| compound | space group | system | method | reaction energy for hydrolysis to H₂Se [eV per H₂O] |
|---|---|---|---|---|
| Mg₃Te₂Se | No. 9 | anion: Se | r2SCAN+rVV10 | -0.40 |